Calculated properties

formula, space group, system, method, remark, work function Φ [eV]
Ag2Au2In, C2/c, (010) surface, DFT-r2SCAN, -, 4.53
La4Au3Ge, Pmm2, "(011) surface, ending in La over Au and Ge", DFT-r2SCAN, -, 3.08
tetragonal LaNi2Si2, I4/mmm, "(101) surface, terminated by a half layer of La over Ni", DFT-r2SCAN, -, 2.84
monoclinic HfTi2Nb4Mo, C2/m, (001) surface, DFT-r2SCAN, -, 4.11
monoclinic Ti4TaRu, C2/m, "(110) surface, 11.6 Å film", DFT (LDA), -, 3.70
La2NiRh2, Cmce, "(110) surface, ending in Ni over LaRh", DFT-r2SCAN, -, 3.19
W2B, I4/mcm, (103) surface, DFT-r2SCAN, -, 4.67
monoclinic MnNbS5, P21/m, "(100) surface, terminated by S over S, S and Nb", r²SCAN+rVV10, -, 4.88
Cu2MnAlSe4, I-4, "(001) surface, ending in half a plane of CuMn over 2 Se", DFT-r2SCAN, -, 5.45
tetragonal Pd5AuGe, P4/mmm, "(100) surface, terminated by Pd2Au over Pd3Ge", DFT-r2SCAN, -, 4.79
cubic Pd3In, Pm-3m, "(311) surface, 3.6 Å film", DFT-r2SCAN, -, 4.59
Zr2NiAl3, R-3m, "(02-21) surface, no spin", DFT-PBEsol, -, 4.02
monoclinic K4Sc14S21, C2/m, (13-5) surface, DFT-r2SCAN, -, 3.31
tetragonal Sc4O5, I4/m, (101) surface, DFT-r2SCAN, -, 2.93
cubic VFeSb, -, "(110) surface, terminated by VFeSb over VFeSb", DFT-r2SCAN, -, 4.51
tetragonal FeRh3Al4, P4/mmm, (110) surface, DFT-r2SCAN, -, 4.84
tetragonal Zr4TaAl3, I4/mcm, (310) surface, DFT-r2SCAN, -, 3.94
tetragonal Mn3Co4Ge, I4/mmm, "(101) surface, terminated by Ge over Co", DFT-r2SCAN, -, 4.82
L12 HfAl3, -, "(110) surface, terminated by a half layer of Al over HfAl", DFT-r2SCAN, -, 4.23
monoclinic CaFe2Ge2, C2/m, (310) surface, DFT-r2SCAN, -, 3.95
monoclinic NbW4S10, Cm, "2D sheet, 2 layers", DFT-r2SCAN, -, 5.88
orthorhombic Mg2Pd2Ga, Immm, (001) surface, DFT-r2SCAN, -, 3.26
RuNiSi, -, "(001) film, about 10 Å thick (on the ordered crystal's own axes)", optB88-vdW, -, 5.01
Pr2Co2Al, C2/c, (100) surface, DFT-r2SCAN, -, 2.65
Y4RhSe3, I-43m, (100) surface, DFT-r2SCAN, -, 3.14
orthorhombic Hf2Ga3, Fdd2, "(111) surface, terminated by HfGa over Hf", DFT-r2SCAN, -, 4.26
trigonal Ag2Cu7, P-31m, "(11-20) surface, 4.6 Å film", DFT-HSE06, doubtful, 4.32
cubic Ni3Cu, Pm-3m, (110) surface, DFT-r2SCAN, -, 4.54
Ca2AuZn, Amm2, "(001) surface, ending in Ca over Zn", DFT-r2SCAN, -, 2.70
tetragonal HoFe4Al8, I4/mmm, "(101) surface, terminated by Al over HoFe2Al2", DFT-r2SCAN, -, 4.11
CoBe2, Fd-3m, (311) surface, DFT-r2SCAN, -, 4.75
monoclinic ordered FeSe1.5S0.5, Pm, "(100) surface, terminated by S over Fe", DFT-r2SCAN, -, 5.51